Calculated properties

Crystal & Space group & Case & Method & Result \\
\hline
ZrCuGa & F-43m & - & GGA-PBEsol & lowest optical phonon at the zone centre (negative if imaginary) 196.2 cm⁻¹ \\
LaMnCoP₂ & I-4m2 & - & PET-OMat-S (machine-learned potential) & lowest optical phonon at the zone centre (negative if imaginary) 111.8 cm⁻¹ \\
tetragonal YNbO₄ & - & +1.5% uniaxial strain along [001] & r²SCAN & lowest optical phonon at the zone centre (negative if imaginary) 105.4 cm⁻¹; mean electronic relative permittivity 4.390; long-wavelength refractive index (mean over directions) 2.095; birefringence (extraordinary less ordinary index) -0.061 \\
LaTiGaGe₂ & I-4m2 & - & GGA-PBEsol & lowest optical phonon at the zone centre (negative if imaginary) 105.7 cm⁻¹ \\
B1 HfC & - & +2% biaxial strain in the (111) plane & HSE & lowest optical phonon at the zone centre (negative if imaginary) 374.6 cm⁻¹ \\
ScGeIO6 & P312 & on the lattice of ScPbIO6 & MACE-MPA-0 (machine-learned potential) & lowest optical phonon at the zone centre (negative if imaginary) -147.2 cm⁻¹ \\
NaLiAu₂Pb₂Te₄ & P2 & - & GGA-PBEsol & lowest optical phonon at the zone centre (negative if imaginary) 26.33 cm⁻¹ \\
CsAgCaTe₂ & I-4m2 & - & r²SCAN & lowest optical phonon at the zone centre (negative if imaginary) 40.75 cm⁻¹; mean electronic relative permittivity 5.032; long-wavelength refractive index (mean over directions) 2.243; birefringence (extraordinary less ordinary index) -0.143 \\
Zn₃HgW₂O₈ & P1 & +1.2% uniaxial strain along [001] & r²SCAN & lowest optical phonon at the zone centre (negative if imaginary) 29.55 cm⁻¹; mean electronic relative permittivity 6.149; long-wavelength refractive index (mean over directions) 2.480 \\
CaZn₂Sn & Fm-3m & - & r²SCAN & lowest optical phonon at the zone centre (negative if imaginary) 106.0 cm⁻¹; electron-phonon coupling constant λ 0.566; electrons' mean free path at 300 K 8.592 nm \\
Y2Pt3RhAl2 & P3m1 & - & PET-OMat-S (machine-learned potential) & lowest optical phonon at the zone centre (negative if imaginary) 61.34 cm⁻¹ \\
Ni₃CuAl₄ & Pmmm & - & PET-OMat-S (machine-learned potential) & lowest optical phonon at the zone centre (negative if imaginary) 66.93 cm⁻¹ \\